compound  symmetry  case  functional  remark  result
As1 Cu1 F5  #15  -  r2SCAN+rVV10  -  B/G 1.99; compressional wave velocity 3.37 km s⁻¹; transverse sound velocity 1.85 km s⁻¹; Debye sound velocity v_D 2.06 km s⁻¹; θ_D 260 K; minimum lattice thermal conductivity 0.71 W/m·K
Al1 Zn3 Zr4  #123  -  r²SCAN  -  V_zz at the Al nucleus -2.29 ×10²¹ V/m²; quadrupole asymmetry parameter for aluminum 0.00; absolute value of eQV_zz/h at the aluminum nucleus 8.12 MHz; highest-frequency Al NQR line 2.44 MHz
F6 Fe3 O6 Sb4  #160  -  r2SCAN+U  -  hole eff. mass (ab plane) 21 m_e; effective hole mass along the crystallographic c axis 29 m_e
BaS2  C2/c  electrons  HSE06 + spin-orbit coupling  -  thermopower S with 1e+18 carriers/cm³ at 900 K -766 μV/K; thermopower S with 1e+19 carriers/cm³ at 900 K -568 μV/K; thermopower S with 1e+20 carriers/cm³ at 900 K -369 μV/K; thermopower S with 1e+21 carriers/cm³ at 900 K -167 μV/K
Al6 B3 H3 Mg2 Na1 O31 Si6 V1  #8  -  HSE  -  calculated minimum direct energy gap 3.26 eV
Fe1 Mn1 Ni3 Pd3  #99  neutral Fe antisite on the Ni site (next to 2 Fe, 2 Mn, 6 Ni and 2 Pd), 32-atom supercell, elemental reference states  r2SCAN+rVV10  doubtful: it includes the strain energy of another functional's geometry  formation energy 0.17 eV
Ir5Rh3  Cmmm  -  optB88-vdW  -  density of states N(E) averaged over approximately E_F ± 0.4 eV 1.116 states/eV per atom
B36 C1 Ca3 Si9  #160  -  r²SCAN  -  Bader partial charge averaged over Ca sites 1.44 e; Bader partial charge averaged over Si sites 1.12 e; Bader partial charge averaged over B sites -0.33 e; Bader partial charge averaged over C sites -2.47 e
Ag1 Al6 Mg1 Zn4  #12  -  HSE  -  formation energy 0.03 eV per atom
Sc8CuAg2  C2/m  -  r²SCAN  -  (ρλ)_max (worst transport axis) 71.5 ×10⁻¹⁶ Ω m²
Pd2 Zn1 Zr3  #123  -  r²SCAN  -  σ_abs/V for a small spherical nanoparticle in water at λ = 400–700 nm 24 μm²/μm³; σ_abs/V for a small spherical nanoparticle in water at λ = 700–1350 nm 4.9 μm²/μm³
N1 P1 V2  #194  -  PET-OMAD-S (machine-learned potential)  -  frequency of the lowest Γ-point optical mode (negative values denote imaginary frequencies) 135.9 cm-1
Mg4ZnSe5  R3m  Pr on Zn's site, in the growth that favours it most  r2SCAN+rVV10 with HSE06 band edges  further charges may be stable  defect formation energy at mid-gap 0.81 eV
Se1 Sr2 Te1  #166  -  r2SCAN+rVV10  -  Bader partial charge averaged over Sr sites 1.49 e; Bader partial charge averaged over Te sites -1.47 e; Bader partial charge averaged over Se sites -1.52 e
Au3 Pt2 Y1  #44  -  r²SCAN  -  crystallographic density D_x 15.9 g cm⁻³
Ca1 S4 Sc2  #62  holes in the valence band  r2SCAN + spin-orbit coupling  -  thermopower S with 1e+18 carriers/cm³ at 300 K 501 μV/K; thermopower S with 1e+19 carriers/cm³ at 300 K 304 μV/K; thermopower S with 1e+20 carriers/cm³ at 300 K 124 μV/K; thermopower S with 1e+21 carriers/cm³ at 300 K 42 μV/K
Na3 Pu2 S6 Sc1  #12  -  r²SCAN  -  atomic volume 22.6 Å³/atom
titanite-type CaSi2O5  #15  -  r²SCAN  -  square root of the per-axis mean-square displacement (MSD) of Ca at 0 K 0.046 Å; square root of the per-axis mean-square displacement (MSD) of Si at 0 K 0.039 Å; square root of the per-axis mean-square displacement (MSD) of O at 0 K 0.051 Å
Co3 Fe1 Sb12  #148  -  r²SCAN  -  maximum sphere-projected spin moment 1.45 Bohr magnetons
Be4 Co1 Si1  #187  -  r²SCAN  -  formation energy -0.09 eV per atom
orthorhombic Pr2SiO4Te  -  -  r²SCAN  -  Pr-projected mean phonon frequency 127 cm-1; Si-projected mean phonon frequency 574 cm-1; O-projected mean phonon frequency 464 cm-1; Te-projected mean phonon frequency 105 cm-1
gallium vanadate (GaVO4)  #82  -  r²SCAN  -  powder d_eff 2.63 pm/V; largest nonlinear optical coefficient d with fundamental and second harmonic polarised in the same direction 3.60 pm/V; Miller's delta 0.460 pm/V
Au1 La1 O1 S1  #67  -  SevenNet-0 (machine-learned potential)  -  frequency of the lowest Γ-point optical mode (negative values denote imaginary frequencies) 34.54 cm-1
Cu2 Nb1 Ta3 W2  #25  -  HSE12s  -  calculated energy gap 0.00 eV